Computed values

## Al₃Ti₄Ta₂NbO₂₀ in Cm, #8
DFT (r2SCAN) results
unit-cell volume: 619.8 Å³
number of formula units Z: 2
volume per atom: 10.33 Å³

## Ni₄Cu₃ in I4/mmm, #139
DFT (r2SCAN) results
unit cell volume (Z = 2): 152.5 Å³

## Fe4GaAl5 in P4/mmm
SevenNet-0 (machine-learned potential) results
remark: doubtful: it relaxed to a cell whose proportions differ from the given one's by over 8%
unit-cell volume: 126.9 Å³
number of formula units Z: 1

## Nb5Pb in Cmmm
DFT (LDA) results
conventional cell volume: 218.7 Å³
number of atoms in the cell: 12

## ScPdNi₄ in F4̄3m, #216
SG4 results
cell volume V: 298.6 Å³
number of atoms in the cell: 24

## InCuO in Cmme, #67
DFT-PBEsol results
unit cell volume: 204.3 Å³
number of atoms in the cell: 12

## Ag₈Cu in P3̄m1, #164
GFN1-xTB (tight binding) results
cell volume V: 165.7 Å³
number of atoms in the cell: 9

## V₄NbC₄ in I4/m, #87
PET-OMAD-S (machine-learned potential) results
conventional cell volume: 181.3 Å³
number of formula units Z: 2

## Au₃BiSe₄ in C2/m, #12
hybrid DFT (HSE06) results
conventional cell volume (16 atoms): 382.5 Å³

## MnP-type vanadium monoarsenide
DFT-PBE results
volume of the unit cell (8 atoms): 122.5 Å³

## TaRu in R3̄m, #166
DFT-PBEsol results
cell volume (hexagonal axes, 6 atoms): 94.42 Å³

## AgMo₂F₁₄ in P1̄, #2
r²SCAN+U results
unit cell volume (Z = 1): 233.1 Å³

## Ir3Co4Pt in P4mm
optPBE-vdW results
unit cell volume (8 atoms): 104.4 Å³

## Mg₂TiVN₄ in I4̄m2, #119
DFT-PBEsol results
volume of the unit cell (16 atoms): 147.8 Å³

## Fe3Pb in Fm-3m
DFT-PBE results
unit cell volume (16 atoms): 232.1 Å³

## CsTa₃O₆(SeO₃)₂ in P3̄m1, #164
optB88-vdW results
unit cell volume: 283.0 Å³
number of formula units Z: 1

## Mg2Dy in P63/mmc
DFT-PBEsol results
unit cell volume (6 atoms): 151.9 Å³

## SrRu2S5 in Cmc21
DFT (r2SCAN) results
volume of the conventional unit cell (160 atoms): 2874 Å³

## BaCo₂Ge₂ in I4/mmm, #139
DFT (r2SCAN) results
conventional cell volume (Z = 2): 201.8 Å³

## CdBiS2Br in C2/m
DFT-PBE results
volume of the conventional unit cell (20 atoms): 520.6 Å³

## MgSb₂I₂ in R3̄m, #166
r²SCAN+rVV10 results
unit cell volume (hexagonal axes): 532.2 Å³
number of formula units Z: 3
volume per atom: 35.48 Å³

## CsCl-type CsF in Pm-3m
DFT-PBE results
cell volume: 47.57 Å³
number of atoms in the cell: 2

## Rb₃CuSe₂ in R3̄c, #167
r²SCAN+rVV10 results
volume of the conventional unit cell (hexagonal axes, Z = 6): 1338 Å³

## Ti₂Pd in P4/nmm, #129
DFT-PBEsol results
cell volume: 94.54 Å³
number of atoms in the cell: 6